{"compound": "trigonal Li2ReI6", "space_group": "P-31m, no. 162", "method": "PBEsol+SOC", "remark": "not the ground state", "magnetic moment [μB per formula unit]": 2.81}
{"compound": "trigonal SrAlCH", "space_group": "P3m1, no. 156", "method": "r²SCAN", "magnetic moment [μB per formula unit]": 0.00}